PET-MAD-S 1.6 (machine-learned potential) run on Au5Ag3Ca2P4 (space group #6) finished: unit cell volume (Z = 1) = 266.9 Å³
revTPSS run on Zn3Au2Ni3 (space group #115) finished: unit cell volume = 102.4 Å³, number of atoms in the cell = 8
r2SCAN run on Ti5B4C3 (space group #166) finished: unit cell volume (hexagonal axes, Z = 3) = 337.0 Å³
r2SCAN+rVV10 run on NiTl2As4Se8 (space group #2) finished: unit cell volume = 394.3 Å³, number of formula units Z = 1
r2SCAN+D3(BJ) run on W4S6TeSe (space group #6) finished: unit cell volume = 230.9 Å³, number of atoms in the cell = 12, volume per atom = 19.24 Å³
PET-MAD-S 1.6 (machine-learned potential) run on AlGa2Sc4BN8 (space group #1) finished: unit cell volume = 172.9 Å³, number of atoms in the cell = 16
HSE06+D3 run on GaAl2S3 (space group #12) finished: unit cell volume (24 atoms) = 539.3 Å³
PET-OMat-S (machine-learned potential) run on NaInS2 (space group I-42d) finished: unit cell volume (16 atoms) = 441.3 Å³, volume per atom = 27.58 Å³
PBEsol run on CaBa2B2O6 (space group #12) finished: unit cell volume = 297.8 Å³, number of atoms in the cell = 22
PBE run on Hf3GeO8 (space group #215) finished: unit cell volume = 129.6 Å³, number of atoms in the cell = 12
r2SCAN+rVV10 run on C13H8O3S (space group #15) finished: unit cell volume = 964.0 Å³, number of atoms in the cell = 100, volume per atom = 9.640 Å³
r2SCAN+rVV10 run on K2NiF4-type calcium orthogermanate finished: unit cell volume = 161.6 Å³, number of formula units Z = 2, volume per atom = 11.54 Å³
SevenNet-0 (machine-learned potential) run on B2 ruthenium aluminide finished: unit cell volume = 27.19 Å³, number of atoms in the cell = 2
PBEsol run on Au2AgCuBa4O8 (space group #139) finished: unit cell volume = 549.4 Å³, number of atoms in the cell = 32
r2SCAN+rVV10 run on KH3Se2O6 (space group #14) finished: unit cell volume (Z = 4) = 605.8 Å³
PBEsol run on Cd2MgS3 (space group #156) finished: unit cell volume (12 atoms) = 287.9 Å³, volume per atom = 23.99 Å³
rev-vdW-DF2 run on TaWSe2Te2 (space group P-6m2) finished: unit cell volume = 141.9 Å³, number of atoms in the cell = 6, volume per atom = 23.65 Å³
rev-vdW-DF2 run on GeSbF5 (space group P1) finished: unit cell volume (Z = 2) = 218.4 Å³, volume per atom = 15.60 Å³
PBEsol run on NiIrPd2Ge2 (space group #187) finished: unit cell volume = 83.32 Å³, number of formula units Z = 1
PET-MAD-S 1.6 (machine-learned potential) run on CdPbSTe (space group #160) finished: unit cell volume (hexagonal axes, 12 atoms) = 326.6 Å³
r2SCAN run on Cu3Au-type Ir3Zr finished: unit cell volume (Z = 1) = 61.88 Å³, volume per atom = 15.47 Å³
r2SCAN+U run on Sr4Mg4HgCo3P8O32 (space group #1) finished: unit cell volume (Z = 1) = 628.2 Å³, volume per atom = 12.08 Å³
r2SCAN+U+rVV10 run on FeCa2O3Br (space group #129) finished: unit cell volume = 215.5 Å³, number of atoms in the cell = 14
PET-MAD-S 1.6 (machine-learned potential) run on MoSiN2 (space group #156) finished: unit cell volume (Z = 1) = 41.48 Å³, volume per atom = 10.37 Å³